Calculated properties

CaEr6Ir14Si14Sr (P4mm, no. 99) | r²SCAN | volume of the unit cell (36 atoms) 605.9 Å³ | volume per atom 16.83 Å³